[MACE-MPA-0 (machine-learned potential)] LaGdCd6 (P-6m2): cell volume (8 atoms) = 206.5 Å³
[r2SCAN meta-GGA] AlB2P3 (P3m1): cell volume (6 atoms) = 86.69 Å³, volume per atom = 14.45 Å³